Calculated properties

Q: What does LAK give for Ra2TlTaO6 (Fm-3m)?
A: The unit cell volume (Z = 4) is 637.5 Å³.

Q: What does r2SCAN+rVV10 give for La6Sb2As3Te (C2/m)?
A: The unit cell volume (Z = 2) is 763.7 Å³.

Q: What does PBEsol give for potassium hexafluorostannate (P-3m1)?
A: The unit cell volume (9 atoms) is 138.9 Å³.

Task: estimate the r2SCAN+rVV10 result for trechmannite (AgAsS2).
Answer: unit cell volume (hexagonal axes, 72 atoms) 1529 Å³

Task: estimate the r2SCAN result for GeSiSb2As2 (Pbam).
Answer: unit cell volume (24 atoms) 667.0 Å³

Task: estimate the r2SCAN+rVV10 result for Cu2BeSiTe4 (I-42m).
Answer: unit cell volume 397.0 Å³ and number of formula units Z 2

Task: estimate the LDA result for chromium sulfide bromide (Pmmn).
Answer: unit cell volume 124.2 Å³ and number of formula units Z 2

Q: What does LDA give for Sc4AgZn (P4/mmm)?
A: The unit cell volume is 117.5 Å³, the number of atoms in the cell is 6 and the volume per atom is 19.58 Å³.